Computed values

compound & method & minimum atom–atom distance between film and substrate [angstrom] & dipole-induced potential shift at the interface [eV] \\
\hline
tetragonal TiSb$_{2}$(101) on orthorhombic CaSnO$_{3}$(001), lattice match 2 & r²SCAN+rVV10 & 1.76 & 0.698 \\